Computed values

Formula  Symmetry  System  Method  Remark  Result
Sc2CoNi3  R-3m  -  DFT-r2SCAN  -  mass per unit volume 6.67 g/cm^3
CuMg2InS4  I-42m  H interstitial, growth conditions giving the lowest defect formation energy  r2SCAN with HSE06 band edges  -  formation energy with the Fermi level at midgap 1.50 eV
zinc tellurite  Pbca  -  DFT-r2SCAN  -  calculated smallest same-k valence-to-conduction gap with SOC 3.96 eV
V5Al  Cmmm  at 10 GPa  HISS  -  calculated bandgap energy 0.00 eV
Ta5B2As  I4/mcm  -  DFT-r2SCAN  -  shear modulus 168.2 GPa; modulus of elasticity 414 GPa
SrCaZn2Si2  P-3m1  -  DFT-HSE06  doubtful: it includes the strain energy of another functional's geometry  formation energy per atom -0.45 eV atom⁻¹
PdZr2Se6  C2/m  -  r2SCAN+rVV10  -  g(EF) 0.37 per eV per atom
(100) MnZn2N3 surface  Cmc21  film thickness 4.7 Å  DFT-PBEsol  not the ground state  net magnetic moment μ 0.28 μB per atom